First-principles data

We ran r²SCAN+DMFT on the frontier bands at 600 K on cubic VBaO3 (bands: r2scan, kelvin: 600) and found that its instantaneous local moment along one axis by DMFT on the frontier bands is 1.01 μB.